Calculated properties

## TiO2 (P6222)
revTPSS results
electron band mass: 1.17 m₀
experiment: TiO2 (anatase, I41/amd): electron mass 1 m_e (smallest effective mass, slightly oxygen-deficient)

## NaN3 (R-3m)
r²SCAN results
electron band mass: 1.60 m₀

## ZnTe (P6422), -1% (10-10) biaxial strain
HSE results
electron band mass: 0.09 m₀
experiment: unstrained ZnTe (F-43m): electron mass 0.124 m_e (conduction band edge)

## C14H9I (Pnma)
DFT-LDA results
electron band mass: 1.97 m₀

## RbTl3Br4 (Cmmm)
r2SCAN+rVV10 results
electron band mass: 0.38 m₀

## Li2CrF6 (P21/c)
r2SCAN+U results
electron band mass: 24.00 m₀

## TaMnRhGa (F-43m)
r²SCAN results
electron band mass: 1.40 m₀

## Cs2HgZnF6 (Fm-3m)
r²SCAN results
electron band mass: 0.46 m₀

## K14Fe4O13 (P21/c)
r2SCAN+U results
electron band mass: 0.60 m₀

## HgPdS2 (C2/c)
r2SCAN+rVV10 results
electron band mass: 0.37 m₀

## ScPb2NbO6 (P4/mmm)
GGA-PBEsol results
remark: doubtful
electron band mass: 0.43 m₀

## CsRbLa2O4 (P-6m2)
MS-PBEl results
electron band mass: 0.65 m₀

## Hg3Te2I2 (I213)
vdW-DF-cx results
electron band mass: 0.44 m₀

## Cs3ScF6 (I4/m)
EV93 results
electron band mass: 0.50 m₀

## SnSSe (P63mc), 2D sheet, 4 layers thick
r2SCAN+D3(BJ) results
electron band mass: 0.33 m₀

## Pr(SO4)Cl (P21/c)
r²SCAN results
electron band mass: 1.50 m₀